[r2SCAN+U] orthorhombic CaO3V (No. 62), neutral vanadium-site vacancy, under vanadium-rich conditions: change of net moment = 3 μB
[r²SCAN] monoclinic O7PbTi3 (No. 11), neutral Pb-site vacancy, under lead-rich conditions: change of net moment = 0.0 μB